CsCl-type ruthenium monosilicide by DFT-PBEsol → cell volume (Z = 1) 24.76 Å³, volume per atom 12.38 Å³
HgSiTe (space group P3m1, No. 156) by rVV10 → cell volume V 84.21 Å³, number of formula units Z 1
MoCrNi6 (space group P4/mmm) by DFT (r2SCAN) → unit cell volume (Z = 1) 90.24 Å³
ZrTi3S8 (space group Cmmm) by GFN1-xTB (tight binding) (remark: doubtful: it relaxed to a cell whose proportions differ from the given one's by over 8%) → cell volume (24 atoms) 460.8 Å³, volume per atom 19.20 Å³
BaCaZn2Sn2 (space group P-3m1, No. 164) by PET-OMat-S (machine-learned potential) → cell volume 168.1 Å³, number of atoms in the cell 6
L10 AgAu (space group P4/mmm) by MACE-MPA-0 (machine-learned potential) → volume of the conventional unit cell 35.94 Å³, number of formula units Z 1
CuGa3Sb2Te2 (space group P-4m2, No. 115) by HISS → cell volume (Z = 1) 222.4 Å³
Ta4ZnSnC2 (space group P-6m2, No. 187) by PET-OMat-S (machine-learned potential) → conventional cell volume 121.3 Å³, number of formula units Z 1
V2TaNbS8 (space group Immm, No. 71) by MACE-MPA-0 (machine-learned potential) → unit cell volume (24 atoms) 455.8 Å³
LaCoGa5 (space group P4/mmm, No. 123) by DFT (r2SCAN) → unit cell volume (7 atoms) 129.1 Å³
Hg4S2SeTe (space group P-4m2, No. 115) by r2SCAN+D3(BJ)-ATM → unit cell volume (8 atoms) 230.2 Å³
Hg2Tl4SeTe (space group P2/m, No. 10) by DFT-PBEsol → volume of the conventional unit cell 243.2 Å³, number of formula units Z 1